First-principles data

ScTiSi (space group P4/nmm) / PET-OMat-S (machine-learned potential) / conventional cell volume (Z = 2) 109.0 Å³
Ti3Nb3Pt2 (space group Pmm2) / MACE-MPA-0 (machine-learned potential) / conventional cell volume 134.4 Å³ / number of atoms in the cell 8 / volume per atom 16.80 Å³
Ca7HgGe16O40 (space group P1) / hybrid DFT (HSE06) / conventional cell volume (Z = 1) 732.8 Å³
BaMg2O3 (space group Cmc21) / hybrid DFT (HSE06) / conventional cell volume (Z = 4) 361.7 Å³
ZnAs2F12 (space group P-1) / PET-MAD-S 1.6+D3(BJ) (machine-learned potential) / conventional cell volume 179.1 Å³ / number of atoms in the cell 15
VMnFeAl (space group F-43m) / DFT (r2SCAN) (remark: doubtful) / conventional cell volume 214.7 Å³ / number of atoms in the cell 16
AuCN (space group P6mm) / SevenNet-l3i5+D3(BJ) (machine-learned potential) / conventional cell volume 50.85 Å³ / number of formula units Z 1
epsilon-Ti2N (space group P42/mnm) / MACE-MPA-0 (machine-learned potential) / conventional cell volume (6 atoms) 73.85 Å³
W4GaS8 (space group F-43m) / PET-MAD-S 1.6 (machine-learned potential) / conventional cell volume (Z = 4) 922.2 Å³ / volume per atom 17.73 Å³
LaFe2Ge (space group R-3m) / DFT (r2SCAN) / conventional cell volume (hexagonal axes, Z = 3) 235.3 Å³
LaBiUO6 (space group P3m1) / DFT (r2SCAN) / conventional cell volume (9 atoms) 128.2 Å³
Pd4SnH2 (space group C2) / DFT (r2SCAN) / conventional cell volume 344.1 Å³ / number of atoms in the cell 28 / volume per atom 12.29 Å³
ScCu2 (space group I4/mmm) / DFT-PBEsol / conventional cell volume (Z = 2) 86.37 Å³
BiCuTiO4 (space group P3) / r2SCAN+rVV10 / conventional cell volume 269.2 Å³ / number of formula units Z 3
Ti2AgCu (space group P4mm) / EAM (force field) (remark: doubtful: it relaxed to a cell whose proportions differ from the given one's by over 8%) / conventional cell volume 65.72 Å³ / number of atoms in the cell 4
VNi5As (space group P4/mmm) / DFT (r2SCAN) / conventional cell volume (Z = 1) 83.79 Å³ / volume per atom 11.97 Å³
half-Heusler YPtSb / DFT-PBE / conventional cell volume 290.0 Å³ / number of atoms in the cell 12 / volume per atom 24.17 Å³
AgTlSe (space group Pnma) / DFT-PBE / conventional cell volume 304.8 Å³ / number of atoms in the cell 12
monoclinic NaSbS2 (space group C2/c) / vdW-DF3-opt2 / conventional cell volume (16 atoms) 376.2 Å³
SrTi2HfO6 (space group P-6m2) / DFT (r2SCAN) / conventional cell volume (Z = 1) 135.0 Å³ / volume per atom 13.50 Å³
Mo2P3 (space group C2/m) / DFT-PBEsol / conventional cell volume (20 atoms) 298.3 Å³
SrSnHgO2Cl2 (space group Cm) / DFT (r2SCAN) / conventional cell volume 301.8 Å³ / number of formula units Z 2
K4SnS4 (space group P-421c) / r2SCAN+rVV10 / conventional cell volume 545.2 Å³ / number of atoms in the cell 18 / volume per atom 30.29 Å³
orthorhombic tridymite (SiO2) (space group C2221) / non-SCC DFTB (tight binding) / conventional cell volume (24 atoms) 334.0 Å³ / volume per atom 13.92 Å³